Computed values

Bi2ZnVO6 [Cm]; r2SCAN+U; T_N 2.1 K; mean-field estimate of the ordering temperature 5.4 K; paramagnetic Curie–Weiss temperature -6.7 K; width of the magnon spectrum 3.1 meV; maximum spin wave speed c_max 1.8 km s⁻¹
Rb₂HgPdF₆ [Fm3̄m]; DFT-r2SCAN; T_N 60 K; mean-field estimate of the ordering temperature 140 K; paramagnetic Curie–Weiss temperature -357 K; width of the magnon spectrum 67 meV; maximum spin wave speed c_max 45 km s⁻¹; minimum magnon velocity v_min 12 km s⁻¹
CsTlCo₂Br₆ [C2/c]; r2SCAN+U+rVV10; T_N 7.7 K; mean-field estimate of the ordering temperature 44 K; paramagnetic Curie–Weiss temperature -48 K
Ca₂FePt₃Si₄ [P4̄m2]; DFT-r2SCAN; T_N 292 K; mean-field estimate of the ordering temperature 436 K; paramagnetic Curie–Weiss temperature -197 K; maximum spin wave speed c_max 45 km s⁻¹